Calculated properties

With PET-OMat-S (machine-learned potential), we obtain for Cd8SeTe7 (P-4m2) a cell volume of 568.2 Å³ and a number of formula units Z of 1.

With r²SCAN, we obtain for Li2CaTiO4 (lithium calcium titanium oxide) (No. 62) a cell volume of 373.1 Å³, a number of formula units Z of 4 and a volume per atom of 11.66 Å³.

Calculations on Rb2ZrBrCl5 (I4mm) with LDA yield a volume of the unit cell of 478.0 Å³ and a number of formula units Z of 2.

With PW91, we obtain for the Ni-Sn compound Ni3Sn (No. 225) a cell volume V of 209.8 Å³ and a number of atoms in the cell of 16.